First-principles data

| formula | symmetry | method | result | experiment |
|---|---|---|---|---|
| titanium orthosilicate (TiSiO₄) | Pnc2, No. 30 | r2SCAN+D3(BJ)-ATM | static dielectric constant 25.2 | Ti0.5Si0.5O2 (alloy): static permittivity = 23 (sol-gel film calcined at 600 C, 0.5 kHz to 13 MHz, approximate) |
| double perovskite Sr₂GdSbO₆ | - | r²SCAN | mean spins with what they induce (Gd) 7 μB | - |
| Ra6S5 | C2/m | r2SCAN+rVV10 | states at the Fermi level per eV per atom of its element (Ra 6d) 0.39; states at the Fermi level per eV per atom of its element (S 3p) 0.047 | - |
| SrBi(BF₄)F₆ | P2₁/c, No. 14 | HSE | computed band gap 4.95 eV | - |